* CuCd2GaTe4 [Pmn21]: DFT-PBEsol (remark: doubtful) extinction coefficient at 589 nm 0.754
* As4Se2S3 [C2/c], -2.4% uniaxial strain along [100]: revPBE0 (remark: doubtful) extinction coefficient at 589 nm 0.001